Computed values

HISS gives monoclinic In2CdCu2Se3S2 in Cm, monoclinic a conventional cell volume (20 atoms) of 478.1 Å³.

r2SCAN meta-GGA predicts that orthorhombic ZnRh4B3 in Pmmm, orthorhombic has a conventional cell volume of 177.9 Å³ and a number of formula units Z of 2.